- monoclinic Cs2Hg2UCl6 in No. 12: r2SCAN+rVV10 electron mass (at 9° from [101]) 25 m_e
- Mn2Ge, thin film exposing the (10-10) face, about 14 Å thick, with Fe for the outermost Mn: PBEsol mean distance to the nearest neighbour 2.398 Å, height between the outermost atoms 13.22 Å, distance from a replaced site to the nearest atom of the rest of the film 2.310 Å
- orthorhombic V3PtN in No. 47: r2SCAN mean Bader charge (V) 1.11 e, mean Bader charge (Pt) -1.56 e, mean Bader charge (N) -1.76 e
- orthorhombic Hg3CdS2Se2 in No. 35, on the lattice of Hg3ZnS2Se2: B1WC (remark: doubtful: the run may have ended in a false, metastable or unconverged electronic or spin state) onset of strong absorption (10 per μm) 1.987 eV, reflectance at 589 nm 26.17 %, refractive index at 589 nm 2.987, extinction coefficient at 589 nm 0.535, refractive index at 193 nm 2.032, extinction coefficient at 193 nm 1.598
- monoclinic La2N2S in No. 15: r2SCAN static dielectric constant 26
- Ta2Mo3 in Fmmm: HSE06 volume 16 Å³ per atom
- Sr2Ru2P2N in C2/m: r2SCAN field gradient Vzz (Sr) 2.45 ×10²¹ V/m², field gradient's asymmetry (Sr) 0.04, quadrupole coupling size (Sr) 18.1 MHz, highest NQR line (Sr) 3.02 MHz, field gradient Vzz (Ru) 1.75 ×10²¹ V/m², field gradient's asymmetry (Ru) 0.83
- Zr3Te in I-4, at 600 K: r2SCAN frequency below which heat is carried (50%) 41 cm-1, frequency below which heat is carried (90%) 115 cm-1
- Ag2SnGeBr6 in R3: r2SCAN+rVV10 field gradient Vzz (Sn) -4.64 ×10²¹ V/m², field gradient's asymmetry (Sn) 0.00, field gradient Vzz (Ge) -3.05 ×10²¹ V/m², field gradient's asymmetry (Ge) 0.00, quadrupole coupling size (Ge) 14.4 MHz, highest NQR line (Ge) 2.41 MHz
- orthorhombic Sr2ZrO4 in No. 55, p-type transport: HSE06+SOC Seebeck coefficient at 300 K (doping 1e+18 per cm³) 658 μV/K, Seebeck coefficient at 300 K (doping 1e+19 per cm³) 461 μV/K, Seebeck coefficient at 300 K (doping 1e+20 per cm³) 272 μV/K, Seebeck coefficient at 300 K (doping 1e+21 per cm³) 111 μV/K
- orthorhombic MgSiN2 in Pna21, Li on Mg's site: r2SCAN with HSE06 band edges (remark: further charges may be stable) zero phonon line (electron capture at charge 0) 4.48 eV, relaxation energy (electron capture at charge 0) 0.81 eV, mean phonon energy (electron capture at charge 0) 81 meV, lower bound on the Huang Rhys factor (electron capture at charge 0) 10.1, classical barrier to nonradiative capture (electron capture at charge 0) 4.12 eV, emission peak if radiative (electron capture at charge 0) 3.66 eV
- Mn2Ni9Ga in P4/mmm: r2SCAN unscreened plasma energy of free electrons 4.94 eV, least unscreened plasma energy over polarisations 4.79 eV, lowest plasmon 12.11 eV, plasmonic quality −ε1/ε2 at 633 nm 0.11, sunlight absorbed by an opaque piece 36 %, daylight through a 10 nm film 17 %
- interstitial hydrogen atom at the interface of In0.5Al0.5As grown on (001)-oriented In0.5Ga0.5As, 1.44×10¹⁴ per cm²: HSE06 segregation energy (from the interior of In0.5Ga0.5As) 0.02 eV, segregation energy (from the interior of In0.5Al0.5As) -0.24 eV, partition energy (inside In0.5Al0.5As less inside In0.5Ga0.5As) 0.26 eV
- cubic FrH in No. 221: r2SCAN+rVV10 energy above hull 10 meV/atom, density 6.35 g/cm³, formation energy with spin-orbit coupling -0.219 eV/atom
- Na6SnO5 in I4mm: r2SCAN mean Bader charge (Na) 0.84 e, mean Bader charge (Sn) 2.36 e, mean Bader charge (O) -1.48 e
- NaScSi2O6 pyroxene: r2SCAN theoretical band gap 5.6 eV
- triclinic TaSb3O8 in No. 1: HSE06 theoretical least direct gap 3.27 eV, theoretical band gap with spin-orbit coupling 3.26 eV, theoretical least direct gap with spin-orbit coupling 3.26 eV
- Au2HgO4 in I41/a: PBEsol theoretical band gap 0.6 eV
- wurtzite ZnS, +2.25% uniaxial strain along [1-100]: r2SCAN mean lattice thermal conductivity at 300 K 31.38 W/(m K), lattice thermal conductivity across the c axis at 300 K 31.23 W/(m K), lattice thermal conductivity along the c axis at 300 K 31.66 W/(m K), mean lattice thermal conductivity at 300 K with a single isotope of each element 34.07 W/(m K) [expt.: unstrained ZnS (phase not stated): thermal conductivity = 27 W/(m K) (grade ZnS(m)), thermal conductivity = 0.27 W/(cm K) (300 K, pulse method); unstrained ZnS (wurtzite, P63mc): thermal conductivity = 27 W/(m K) (in the basal plane)]
- chalcopyrite GaAlP2, Al self-interstitial, in the growth that favours it most: r2SCAN with HSE06 band edges formation energy with Fermi level at valence band top (charge +3) 0.41 eV, formation energy with Fermi level at valence band top (charge +2) 1.28 eV
- Ag2CdVTe4 in I-42m: HSE06 net magnetic moment 0.1 μB per atom
- szmikite (MnSO4·H2O): r2SCAN+U electron mass (at 14° from [10−1]) 0.51 m_e, electron mass (at 7° from [101]) 0.53 m_e, electron mass (along b) 0.54 m_e
- monoclinic TaPd2Te3 in No. 11: HSE06 theoretical band gap with spin-orbit coupling 0.00 eV
- monoclinic CuAuCl4 in No. 15: HSE06 theoretical band gap 1.5 eV
- Ca2B2O5 in P21/c, (10-4) surface, ending in O over 2 O, from the bulk band edges: r2SCAN surface electron affinity 0.8 eV
- PbSn2Se3 in P-3m1: r2SCAN+rVV10 electrons per atom (filled shells, Se 4p) 4.5, band centre from the Fermi level (filled shells, Se 4p) -3.44 eV
- Hf3IrSi3 in C2/m: r2SCAN unscreened plasma energy of free electrons 2.74 eV, least unscreened plasma energy over polarisations 2.57 eV, lowest plasmon 19.59 eV, sunlight absorbed by an opaque piece 48 %, daylight through a 10 nm film 25 %, width of hyperbolic range 0.00 eV
- rock-salt PbTe, Te-site F, in the growth that favours it most: r2SCAN+rVV10 with HSE06 band edges formation energy with Fermi level at valence band top (charge +1) 0.36 eV, formation energy with Fermi level at valence band top (charge -1) 2.19 eV
- benitoite-type KMgP3O9: r2SCAN electron density of states mass 0.53 m_e, effective density of conduction states at 300 K 9.8e+18 per cm³, distance to the next conduction band 1.17 eV, hole mass 3.4 m_e, hole density of states mass 7.6 m_e, effective density of valence states at 300 K 5.2e+20 per cm³
- RuPSe in P21/c: r2SCAN distance to the next valence band 0.67 eV
- orthorhombic Ti2TaAl3 in No. 65, -1.2% uniaxial strain along [100]: PBEsol+DMFT largest lasting moment of a d shell in the paramagnet 0.215 μB, largest instantaneous moment of a d shell 1.632 μB, mass enhancement of the quasiparticles 1.173
- orthorhombic Ba2LaAlS5 in No. 36: r2SCAN+rVV10 energy above hull 45 meV/atom, cohesive energy 5.27 eV/atom, density 4.07 g/cm³